Calculated properties

[MS0] Li3PdIr2 (space group Cmmm): formation enthalpy = 0.02 eV atom⁻¹
[r2SCAN+rVV10] C22H22N6O4 (space group P-1): NN H–O separation = 1.04 Å, NN C–H separation = 1.08 Å, NN C–O separation = 1.22 Å, NN C–N separation = 1.33 Å, distance between nearest carbon atoms = 1.37 Å
[r2SCAN] Nb6Ta5Sb (space group Immm): unscreened intraband plasma energy = 4.25 eV, minimum Drude plasma frequency over polarization directions = 3.48 eV, energy of the lowest plasmon mode = 21.03 eV, Q_LSP (−ε′/ε″) at 633 nm = 0.31, solar-weighted absorptance of an optically thick sample = 36 %, daylight transmission at 10 nm thickness = 26 %
[r2SCAN+rVV10] RuTl3Cl7 (space group Cm): number of electrons in occupied 6s states per Tl atom = 1.9, Tl 6s-band center vs. VBM (occupied states) = -3.66 eV, number of electrons in occupied 6p states per Tl atom = 0.8, number of electrons in occupied 4d states per Ru atom = 6.3, Ru 4d-band center vs. VBM (occupied states) = -3.21 eV, number of electrons in occupied 3p states per Cl atom = 5.3
[r2SCAN+D4] MgCa2O3 (space group Immm), 1.5 GPa (remark: without LO-TO splitting): highest-frequency Γ mode without LO–TO splitting = 490 cm-1
[HSE06] Na2BaPbO4 (space group I-42m): theoretical electronic band gap = 3.08 eV
[PBEsol] Cd3HgS3Te (space group Pc): volume per atom = 26.9 Å³/atom
[r2SCAN+rVV10] Na3Pm2TmSe6 (space group C2/m): n-type DOS effective mass = 1.3 m0, effective DOS N_c (T = 300 K) = 3.7e+19 per cm³, energy difference between the first and second conduction bands = 0.35 eV, effective mass of holes = 0.91 m0, valence-band density-of-states effective mass = 1.7 m0, effective DOS N_v (T = 300 K) = 5.5e+19 per cm³
[r2SCAN + spin-orbit coupling] YCu3S3 (space group P-31m), holes: maximum PF/τ at 300 K with a Seebeck coefficient of at least 100 μV/K in magnitude = 7.9 ×10¹⁰ W/(m K² s)
[r2SCAN] BaMnAsF (space group P4/nmm): magnetic moment = 0.00 μB/atom
[r2SCAN with HSE06 band edges] ordered Mg0.125Zn0.875O (space group Cm), Al at the Zn position (Al_{Zn}), at (0.58, 0, 0.67) on Wyckoff site 2a, growth optimized to form this defect (remark: further charges may be stable): E_form at the VBM (q = +1) = -2.43 eV
[r2SCAN] NbTi3B4 (space group Pm): stiffness matrix element C46 = -7.7 GPa